{"compound": "WOF3", "space_group": "Cmcm", "method": "DFT (LDA)", "remark": "doubtful: it includes the strain energy of another functional's geometry", "formation energy per atom [eV atom⁻¹]": -2.69}
{"compound": "LaCo2Ga2", "space_group": "I4/mmm", "method": "DFT-HSE06", "V/N [Å^3/atom]": 17.2}
{"compound": "non-crystalline (HfO2)0.85(WO3)0.15", "method": "r²SCAN+rVV10", "remark": "a learned potential made the glass", "dens. [g/cm^3]": 8.770, "Young's modulus [GPa]": 119.080, "mean coordination of the cations": 6.183, "average bond length [Å]": 2.069, "formation energy per atom [eV atom⁻¹]": -3.423}
{"compound": "Ag5Br5F2", "space_group": "C2/m", "method": "DFT-r2SCAN", "fluorine electric field gradient (V_zz) [×10²¹ V/m²]": -3.18, "EFG asymmetry parameter η at the F site": 0.49}
{"compound": "La2Au3Ga2", "space_group": "Cmcm", "method": "DFT-r2SCAN", "ħω_p (intraband, unscreened) [eV]": 3.25, "minimum principal-axis bare plasma energy ħω_p,min [eV]": 2.84, "lowest plasmon excitation energy [eV]": 12.79, "localized surface plasmon resonance quality factor −ε_1/ε_2 at 633 nm": 0.17, "total solar absorptance of an opaque surface [%]": 41, "light transmittance τ_v of a 10 nm layer [%]": 26}
{"compound": "Pd5TlSe", "space_group": "P4/mmm", "method": "DFT-r2SCAN", "shear elastic modulus [GPa]": 35.2, "Young's modulus [GPa]": 97.5, "negative ratio of transverse to axial strain": 0.38, "crystallographic density D_x [g/cm^3]": 11.5, "bulk modulus (K) [GPa]": 140, "A_U": 0.63}
{"compound": "ZrS2", "space_group": "P6_3/mmc", "measured": "ZrS2 (P-3m1): cohesive energy 5.98 eV per atom (heats of formation); ZrS2 (hexagonal, P-3m1): density 3.82 g/cm³ (theoretical density)", "method": "r²SCAN+rVV10", "energy above the hull (EAH) [meV/atom]": 26, "crystal binding energy relative to isolated atoms [eV atom⁻¹]": 5.81, "crystallographic density D_x [g/cm^3]": 3.44}
{"compound": "Sr3O2(PO4)", "space_group": "Cmc2_1", "method": "r²SCAN and HSE06", "wavenumber ν̃ of the most intense IR line [cm^-1]": 983, "integrated intensity of the strongest infrared absorption band [km/mol]": 784, "sum of IR intensities [km/mol]": 5100, "highest polar LO phonon frequency [cm^-1]": 1037}
{"compound": "LiSiBO4", "space_group": "I-4", "method": "DFT-HSE06", "calculated E_g^dir [eV]": 9.18}
{"compound": "LiZrPtIn", "space_group": "F-43m", "system": "carriers: holes", "method": "a model fitted to full electron-phonon transport (PBEsol, on bands fitted to HSE06's, with spin-orbit coupling)", "remark": "not converged", "highest direction-averaged hole power factor (PF), modeled by a fit to full matrix elements [μW/(cm K²)]": 42}
{"compound": "K2TlPuO6", "space_group": "Fm-3m", "method": "DFT-HSE06", "calculated E_gap [eV]": 2.10}
{"compound": "C3H4FeO5", "space_group": "Pc", "method": "DFT-HSE06", "maximum absolute site-projected moment within Fe spheres [μ_B]": 3.50}
{"compound": "CaRh3Ge6", "space_group": "Cmcm", "method": "DFT-r2SCAN", "PDOS(E_F) of calcium 3d orbitals per eV per atom of Ca": 0.16, "PDOS(E_F) of rhodium 4d orbitals per eV per atom of Rh": 0.29, "PDOS(E_F) of germanium 4s orbitals per eV per atom of Ge": 0.058, "PDOS(E_F) of germanium 4p orbitals per eV per atom of Ge": 0.28}
{"compound": "P42/n Zr3Ge(110) on P63/mmc MoS2(0001)", "method": "r²SCAN+rVV10 with HSE06 band edges", "remark": "this method failed a lab check: a barrier's change between two metals on one substrate", "Schottky barrier height for electrons [eV]": 0.63, "Schottky barrier height for holes [eV]": 0.82}
{"compound": "Ba3CaSe4", "space_group": "Cmmm", "system": "at a temperature of 600 K", "method": "r²SCAN+rVV10", "phonon thermal conductivity [W m⁻¹ K⁻¹]": 1.7, "isotope-pure lattice thermal conductivity (LTC) [W m⁻¹ K⁻¹]": 1.7, "lattice thermal conductivity at a grain size of 100 nm [W m⁻¹ K⁻¹]": 1.2, "lattice thermal diffusivity [mm²/s]": 1.4, "heat capacity at constant volume (C_v) [MJ/(m³ K)]": 1.23, "heat-capacity-weighted anharmonic phonon linewidth as a percentage of frequency": 4.6}
{"compound": "AgSb", "space_group": "I4_1/amd", "method": "DFT (LDA)", "remark": "doubtful", "⟨v_F⟩ [10⁵ m/s]": 8.210}
{"compound": "full-Heusler MnFe2Si", "system": "biaxially strained by +3% in the (001) plane", "measured": "unstrained MnFe2Si (L2_1, Fm-3m): saturation moment per atom 0.44 μB", "method": "MS-B86bl", "total magnetic moment per atom [μB/atom]": 0.75}
{"compound": "V2Cr2C3", "space_group": "Cmcm", "method": "DFT-r2SCAN", "formation energy per atom [eV atom⁻¹]": -0.26}
{"compound": "Ba2ReO5(OH)", "space_group": "Cm", "method": "DFT-HSE06", "calculated E_gap [eV]": 3.91}
{"compound": "Cd2Si3GeO10", "space_group": "P-1", "method": "DFT-PBEsol", "formation energy per atom [eV atom⁻¹]": -2.20}
{"compound": "cubic Zn2Ti3O8", "system": "Al_Ti defect", "method": "r²SCAN with HSE06 band edges", "remark": "further charges may be stable", "acceptor level (1-/0) above E_v [eV]": 1.10, "acceptor level (1-/0) below E_c [eV]": 3.31}
{"compound": "Bi4V2O11", "space_group": "Cm", "system": "H_i defect", "method": "DD-RSH-CAM", "remark": "further charges may be stable; The perfect crystal gains by a distortion that a defect or a carrier set off in another calculation, so it is probably unstable at 0 K, and these numbers are for the undistorted form", "donor level (0/1+) above E_v [eV]": 2.24, "donor level (0/1+) below E_c [eV]": 2.19}
{"compound": "hexagonal BN", "system": "H_i defect", "method": "PBE0", "metastable donor level (0/1+) above E_v [eV]": 4.00, "metastable acceptor level (1-/0) above E_v [eV]": 2.85}
{"compound": "P42/n Hf3Ge(100) on Pm-3m SrTiO3(100)", "method": "r²SCAN+rVV10", "minimum distance across the interface d_min [Å]": 2.10, "interface dipole [eV]": -0.30}